PBE gives Mg3OI4 (space group Ima2, #46) a volume of the unit cell of 1330 Å³ and a number of atoms in the cell of 32.
RPBE predicts that 4H-Ge has a volume of the unit cell of 196.9 Å³ and a number of atoms in the cell of 8.
MS-B86bl predicts that MgScSn2 (space group P4/mmm, #123) has a volume of the unit cell (4 atoms) of 91.80 Å³.
r2SCAN gives TiTa2W3RuOs2Sn (space group P4/nmm, #129) a volume of the unit cell of 318.6 Å³ and a number of atoms in the cell of 20.
CAM-B3LYP gives Mg4SiGeSe8 (space group F-43m) a volume of the unit cell of 1257 Å³, a number of formula units Z of 4 and a volume per atom of 22.45 Å³.
HSE06 predicts that RbTl3La2In2O8 (space group C2/m) has a volume of the unit cell (Z = 2) of 559.2 Å³ and a volume per atom of 17.48 Å³.
r²SCAN+rVV10 predicts that Tl4Sn5S12 (space group P-1, #2) has a volume of the unit cell of 1070 Å³ and a number of formula units Z of 2.
PET-OMAD-S (machine-learned potential) gives InBr (space group Pm-3m, #221) a volume of the unit cell (Z = 1) of 58.20 Å³.
r²SCAN+D3(BJ) gives C2H4S2 (space group Pna21, #33) a volume of the unit cell of 437.5 Å³ and a number of atoms in the cell of 32.
PBEsol predicts that Mo6PtGa (space group Pm-3, #200) has a volume of the unit cell (8 atoms) of 120.3 Å³.
r²SCAN+rVV10 predicts that La6Te4SO (space group C2/m) has a volume of the unit cell of 696.9 Å³ and a number of formula units Z of 2.
WC predicts that MgBe3Se4 (space group P-43m, #215) has a volume of the unit cell (Z = 1) of 153.5 Å³.
BEEF-vdW predicts that Ge3SeTe2 (space group Pmmn, #59) has a volume of the unit cell of 334.6 Å³ and a number of formula units Z of 2.
PBE+U gives LiMn2HgF7 (space group Imma, #74) a volume of the unit cell of 612.0 Å³ and a number of formula units Z of 4.
PBE predicts that L11 NiCu has a volume of the unit cell (hexagonal axes) of 67.99 Å³ and a number of formula units Z of 3.
r²SCAN+rVV10 predicts that Fe2Ni9Pb (space group P4/mmm, #123) has a volume of the unit cell (12 atoms) of 139.0 Å³ and a volume per atom of 11.58 Å³.
r²SCAN+U gives FeSbO4 (space group I41md) a volume of the unit cell (Z = 4) of 266.2 Å³.
r²SCAN+U gives CaCoF6 (space group R-3, #148) a volume of the unit cell (hexagonal axes) of 314.4 Å³, a number of atoms in the cell of 24 and a volume per atom of 13.10 Å³.
r2SCAN predicts that γ′-V2O5 (space group Pnma, #62) has a volume of the unit cell of 385.6 Å³ and a number of atoms in the cell of 28.
PBEsol gives Nb6CN5 (space group P-3m1, #164) a volume of the unit cell (Z = 1) of 127.3 Å³ and a volume per atom of 10.61 Å³.
r2SCAN predicts that YLuS3 (space group Cmcm, #63) has a volume of the unit cell (20 atoms) of 440.7 Å³ and a volume per atom of 22.03 Å³.
LDA gives BaYCu2Si2 (space group P-3m1, #164) a volume of the unit cell (Z = 1) of 121.7 Å³.
PBEsol predicts that KAuCl4 (space group P21/c, #14) has a volume of the unit cell (24 atoms) of 672.6 Å³.
SevenNet-0 (machine-learned potential) gives KScRu2O6 (space group Amm2, #38) a volume of the unit cell (Z = 2) of 250.8 Å³ and a volume per atom of 12.54 Å³.